DFT results

formula & symmetry & functional & result & experiment \\
\hline
Sr2FeAuO6 & No. 12 & r2SCAN+U & largest atomic moment 3.82 μB; magnetisation 0.00 T; lead of parallel spins over the best other order -122 meV per magnetic atom & - \\
Rb2CN2 & C2/m & the Bethe-Salpeter equation (on r2SCAN's bands) & binding energy of the lowest singlet exciton by the Bethe-Salpeter equation 0.945 eV; height of the first bright exciton above the lowest singlet 653 meV; separation of the lowest singlet from the first that isn't dark 234 meV & - \\
Sb8O11 & Imm2 & r2SCAN with independent particles and HSE06's gap, at long wavelengths & long-wave birefringence by independent particles 0.171; long-wave refractive index by independent particles 2.17 & - \\
LiScSe2 & No. 166 & G0W0 from r2SCAN (with r2SCAN's spin-orbit coupling added) & theoretical least direct gap by G0W0 with spin-orbit coupling 3.42 eV; theoretical excess of the least direct gap over the band gap by G0W0 with spin-orbit coupling 0.96 eV & - \\
hexagonal Na3Sb & P63/mmc & HSEsol & theoretical band gap 1.02 eV & band gap 1.1 eV (hexagonal, n-type photocathode) \\
BaYAgO3 & No. 12 & DFT (r2SCAN) & magnetic moment 0.00 μB/atom & - \\
LaNiP & I41md & DFT (r2SCAN) & density 6.63 g/cm³; energy above competing phases 11 meV/atom; cohesive energy 5.26 eV/atom; states at Fermi level 0.48 per eV per atom & - \\
Cs2AgSbCl6 double perovskite & No. 225 & PET-OMAD-S (machine-learned potential) & shear modulus (Hill average) 10.25 GPa; Young's modulus (Hill average) 27.58 GPa; elastic constant C11 47.00 GPa; elastic constant C12 20.94 GPa; elastic constant C44 8.73 GPa; Poisson's ratio (Hill average) 0.345 & - \\